Computed values

hexagonal Ca3Rh2In3 (space group P-62m, hexagonal) was studied in DFT (r2SCAN), where its mean Bader charge on calcium atoms equals 1.35 e, its mean Bader charge on rhodium atoms equals -1.42 e and its mean Bader charge on indium atoms equals -0.40 e. Within DFT (r2SCAN), orthorhombic KBi3O4Cl2 (space group Amm2, orthorhombic) is found to have a mean Bader charge on potassium atoms of 0.84 e, a mean Bader charge on bismuth atoms of 1.89 e, a mean Bader charge on oxygen atoms of -1.23 e and a mean Bader charge on chlorine atoms of -0.79 e. Within DFT (r2SCAN), tetragonal ZrAgSn2 (space group P4/nmm, tetragonal) is found to have a mean Bader charge on zirconium atoms of 1.34 e, a mean Bader charge on silver atoms of -0.36 e and a mean Bader charge on tin atoms of -0.49 e. Within DFT (r2SCAN), tetragonal Ti5MoPt2 (space group I4/mmm, tetragonal) is found to have a mean Bader charge on titanium atoms of 1.08 e, a mean Bader charge on molybdenum atoms of -1.82 e and a mean Bader charge on platinum atoms of -1.79 e. Within r2SCAN+U, monoclinic NaPuO(AsO4) (space group C2/c, monoclinic) is found to have a mean Bader charge on sodium atoms of 0.91 e, a mean Bader charge on plutonium atoms of 2.53 e, a mean Bader charge on arsenic atoms of 2.84 e and a mean Bader charge on oxygen atoms of -1.25 e. CsCO2N5 (space group C2/c) was studied in DFT (r2SCAN), where its mean Bader charge on cesium atoms equals 0.92 e, its mean Bader charge on carbon atoms equals 1.42 e, its mean Bader charge on oxygen atoms equals -0.50 e and its mean Bader charge on nitrogen atoms equals -0.27 e. monoclinic In4AlS6 (space group Cc, monoclinic) was studied in r2SCAN+rVV10, where its mean Bader charge on indium atoms equals 1.08 e, its mean Bader charge on aluminum atoms equals 2.34 e and its mean Bader charge on sulfur atoms equals -1.11 e. Within r2SCAN+U, monoclinic LaZnNiFeO6 (space group Cm, monoclinic) is found to have a mean Bader charge on lanthanum atoms of 2.18 e, a mean Bader charge on zinc atoms of 1.36 e, a mean Bader charge on nickel atoms of 1.41 e, a mean Bader charge on iron atoms of 1.95 e and a mean Bader charge on oxygen atoms of -1.15 e. tetragonal La3MgZn2 (space group P4/mmm, tetragonal) was studied in DFT (r2SCAN), where its mean Bader charge on lanthanum atoms equals 0.96 e, its mean Bader charge on magnesium atoms equals -0.46 e and its mean Bader charge on zinc atoms equals -1.21 e. Cs3SbF8 (space group P63mc) was studied in DFT (r2SCAN), where its mean Bader charge on cesium atoms equals 0.93 e, its mean Bader charge on antimony atoms equals 3.37 e and its mean Bader charge on fluorine atoms equals -0.77 e. Within DFT (r2SCAN), cubic Ta3FeAl2C (space group Fd-3m, cubic) is found to have a mean Bader charge on tantalum atoms of 0.94 e, a mean Bader charge on iron atoms of -2.53 e, a mean Bader charge on aluminum atoms of 0.90 e and a mean Bader charge on carbon atoms of -2.09 e. Within r2SCAN+rVV10, trigonal W3Se2S4 (space group P3m1, trigonal) is found to have a mean Bader charge on tungsten atoms of 1.36 e, a mean Bader charge on selenium atoms of -0.56 e and a mean Bader charge on sulfur atoms of -0.74 e. Within DFT (r2SCAN), rhombohedral Sr3Pd7Ag2 (space group R-3m, rhombohedral) is found to have a mean Bader charge on strontium atoms of 1.37 e, a mean Bader charge on palladium atoms of -0.55 e and a mean Bader charge on silver atoms of -0.14 e. monoclinic Ce5NdN6 (space group C2/m, monoclinic) was studied in DFT (r2SCAN), where its mean Bader charge on cerium atoms equals 1.78 e, its mean Bader charge on neodymium atoms equals 1.72 e and its mean Bader charge on nitrogen atoms equals -1.77 e. tetragonal LaAg5F8 (space group I-4m2, tetragonal) was studied in DFT (r2SCAN), where its mean Bader charge on silver atoms equals 0.75 e, its mean Bader charge on lanthanum atoms equals 2.37 e and its mean Bader charge on fluorine atoms equals -0.76 e. Within DFT (r2SCAN), Ca2CuSi (space group P21/m) is found to have a mean Bader charge on calcium atoms of 1.33 e, a mean Bader charge on copper atoms of -1.09 e and a mean Bader charge on silicon atoms of -1.57 e. Within DFT (r2SCAN), rhombohedral Sr2O(CN2) (space group R-3m, rhombohedral) is found to have a mean Bader charge on strontium atoms of 1.58 e, a mean Bader charge on carbon atoms of 1.74 e, a mean Bader charge on oxygen atoms of -1.54 e and a mean Bader charge on nitrogen atoms of -1.68 e. Within r2SCAN+rVV10, rhombohedral ZrHSeBr (space group R3m, rhombohedral) is found to have a mean Bader charge on zirconium atoms of 2.01 e, a mean Bader charge on hydrogen atoms of -0.55 e, a mean Bader charge on selenium atoms of -0.87 e and a mean Bader charge on bromine atoms of -0.59 e. CaLaInAl (space group F-43m) was studied in DFT (r2SCAN), where its mean Bader charge on calcium atoms equals 1.31 e, its mean Bader charge on lanthanum atoms equals 1.16 e, its mean Bader charge on indium atoms equals -1.26 e and its mean Bader charge on aluminum atoms equals -1.21 e. Within DFT (r2SCAN), orthorhombic CsLiAc2O4 (space group Cmcm, orthorhombic) is found to have a mean Bader charge on cesium atoms of 0.79 e, a mean Bader charge on lithium atoms of 0.88 e, a mean Bader charge on actinium atoms of 2.17 e and a mean Bader charge on oxygen atoms of -1.50 e. Within DFT (r2SCAN), Ti6Sb2N (space group P-3m1) is found to have a mean Bader charge on titanium atoms of 0.89 e, a mean Bader charge on antimony atoms of -1.69 e and a mean Bader charge on nitrogen atoms of -1.94 e. monoclinic Ca2Co(BO3)2 (space group C2/m, monoclinic) was studied in r2SCAN+U, where its mean Bader charge on calcium atoms equals 1.63 e, its mean Bader charge on cobalt atoms equals 1.44 e, its mean Bader charge on boron atoms equals 2.39 e and its mean Bader charge on oxygen atoms equals -1.58 e. Within DFT (r2SCAN), tetragonal Ta4Ru5Sn (space group P4/mmm, tetragonal) is found to have a mean Bader charge on tantalum atoms of 1.23 e, a mean Bader charge on ruthenium atoms of -1.08 e and a mean Bader charge on tin atoms of 0.49 e. Within DFT (r2SCAN), monoclinic Pd4Ag3Zn2 (space group C2/m, monoclinic) is found to have a mean Bader charge on palladium atoms of -0.28 e, a mean Bader charge on silver atoms of 0.04 e and a mean Bader charge on zinc atoms of 0.50 e. Mg2SnSiN4 (space group I-42m) was studied in DFT (r2SCAN), where its mean Bader charge on magnesium atoms equals 1.69 e, its mean Bader charge on tin atoms equals 1.95 e, its mean Bader charge on silicon atoms equals 3.13 e and its mean Bader charge on nitrogen atoms equals -2.12 e. Within DFT (r2SCAN), rhombohedral Ca2Pt6SiB (space group R-3m, rhombohedral) is found to have a mean Bader charge on calcium atoms of 1.46 e, a mean Bader charge on platinum atoms of -0.72 e, a mean Bader charge on silicon atoms of 1.10 e and a mean Bader charge on boron atoms of 0.28 e. Within DFT (r2SCAN), orthorhombic CaPtAu3 (space group Cmcm, orthorhombic) is found to have a mean Bader charge on calcium atoms of 1.49 e, a mean Bader charge on platinum atoms of -0.44 e and a mean Bader charge on gold atoms of -0.35 e. orthorhombic RaCrN2 (space group Cmce, orthorhombic) was studied in DFT (r2SCAN), where its mean Bader charge on radium atoms equals 1.47 e, its mean Bader charge on chromium atoms equals 1.53 e and its mean Bader charge on nitrogen atoms equals -1.50 e. Within DFT (r2SCAN), MgZr2N (space group R3m) is found to have a mean Bader charge on zirconium atoms of 0.72 e. monoclinic La2CoSn2 (space group C2/m, monoclinic) was studied in DFT (r2SCAN), where its mean Bader charge on lanthanum atoms equals 1.36 e, its mean Bader charge on cobalt atoms equals -0.53 e and its mean Bader charge on tin atoms equals -1.09 e. monoclinic MnSb2S4 (space group C2/m, monoclinic) was studied in r2SCAN+rVV10, where its mean Bader charge on manganese atoms equals 1.28 e, its mean Bader charge on antimony atoms equals 1.28 e and its mean Bader charge on sulfur atoms equals -0.96 e. Within r2SCAN+U, monoclinic Eu2NiMnO6 (space group P2_1/c, monoclinic) is found to have a mean Bader charge on europium atoms of 2.08 e, a mean Bader charge on nickel atoms of 1.35 e, a mean Bader charge on manganese atoms of 1.98 e and a mean Bader charge on oxygen atoms of -1.25 e.